First-principles data

| Compound | Space group | Method | Result |
|---|---|---|---|
| KTlPb2Br6 | R3 | r²SCAN | unit cell volume (hexagonal axes) 1157 Å³; number of formula units Z 3; volume per atom 38.57 Å³ |
| YAsO₃ | R3m | r²SCAN+D3(BJ)-ATM | cell volume V (hexagonal axes) 258.0 Å³; number of atoms in the cell 15 |
| CuGaF4 | Cmmm | PBE | volume of the unit cell (12 atoms) 158.0 Å³ |
| Cs₄TeSe | P4/mmm | HISS+SOC | cell volume V 325.6 Å³; number of formula units Z 1 |
| IrCaP | I4₁md | r²SCAN | unit cell volume 229.3 Å³; number of formula units Z 4; volume per atom 19.11 Å³ |
| NbCuK₂Se₄ | Fddd | r²SCAN | unit cell volume (64 atoms) 1888 Å³ |
| TlCa8Cr7F40 | P-1 | r²SCAN+U | unit cell volume (Z = 1) 808.1 Å³; volume per atom 14.43 Å³ |
| titanium monoxide (TiO) | P-6m2 | GFN1-xTB (tight binding) | volume of the unit cell (2 atoms) 20.70 Å³ |
| ScNaP₂S₆ | P-31c | r²SCAN | cell volume (20 atoms) 463.2 Å³ |
| Ac₂Ba₄GeTe₅ | P-3m1 | r²SCAN+rVV10 | volume of the conventional unit cell (Z = 1) 487.6 Å³; volume per atom 40.63 Å³ |
| Pt₃Mn₂Sr | P6/mmm | r²SCAN | unit cell volume 112.7 Å³; number of formula units Z 1 |
| Al₂PtCo | Pmc2₁ | HSE06 | unit cell volume (Z = 2) 107.3 Å³ |
| CdSnO3 | R3c | LDA | unit cell volume (hexagonal axes, Z = 6) 362.1 Å³; volume per atom 12.07 Å³ |
| Ga₃In₄PAs₆ | R3m | PBE | unit cell volume (hexagonal axes) 1120 Å³; number of atoms in the cell 42 |
| Cs9K3Fe2W4O24 | P-3m1 | r²SCAN+U | unit-cell volume 898.4 Å³; number of formula units Z 1 |
| ditungsten boride (W₂B) | I4/mcm | PBEsol | conventional cell volume 145.6 Å³; number of atoms in the cell 12 |
| GaLa₇N₄ | P4/mmm | r²SCAN | cell volume V 279.0 Å³; number of formula units Z 1 |
| Ga₃IrLa | I4mm | SevenNet-0 (machine-learned potential) | volume of the unit cell 204.8 Å³; number of atoms in the cell 10 |
| AlZn₂PN₄ | Pmn2₁ | r²SCAN+rVV10 | unit cell volume 165.3 Å³; number of atoms in the cell 16; volume per atom 10.33 Å³ |
| ZrThF₈ | P-4 | r²SCAN | conventional cell volume 124.9 Å³; number of atoms in the cell 10 |
| SnTi₃ | Pm-3m | vdW-DF2 | conventional cell volume 75.87 Å³; number of atoms in the cell 4 |
| Ba2Ca3Si2N6 | C2/m | r²SCAN | conventional cell volume (52 atoms) 842.4 Å³; volume per atom 16.20 Å³ |
| beta-manganese monoboride | - | revPBE+D3 | volume of the unit cell 64.56 Å³; number of formula units Z 4 |
| RhTbGe | Pnma | r²SCAN | cell volume V 225.0 Å³; number of atoms in the cell 12; volume per atom 18.75 Å³ |